DFT results

formula & symmetry & theory & result \\
\hline
CsInBiH & P3m1 & MS-PBEl & unit cell volume 140.9 Å³; number of atoms in the cell 4 \\
MgO4Zn3 & Pmn2_1 & HSE06 & unit cell volume 190.6 Å³; number of formula units Z 2 \\
galena (PbS) & Fm-3m & r2SCAN & unit-cell volume (8 atoms) 213.2 Å³; volume per atom 26.65 Å³ \\
TaFe2 & Fd-3m & rMS-RPBEl & unit-cell volume (24 atoms) 309.8 Å³ \\
Co2SiSn2 & P-3m1 & MS2 & conventional cell volume 82.87 Å³; number of formula units Z 1 \\
AlGaHgSeTe3 & P1 & PBEsol & cell volume 210.1 Å³; number of atoms in the cell 7 \\
Be8HfTa3 & Fmmm & HSE06 & unit cell volume (Z = 4) 561.7 Å³ \\
zinc tantalate (ZnTa2O6) & Pbcn & r2SCAN & volume of the unit cell (Z = 4) 407.5 Å³ \\